DFT results

When SrNpZrO6 in P-31c is calculated with r²SCAN, the magnetization is 0.082 T.
When Ni2MnIrO8 in Cmmm is calculated with r²SCAN+U, the magnetization is 0.14 T and the Fermi-level spin polarization is -34 %.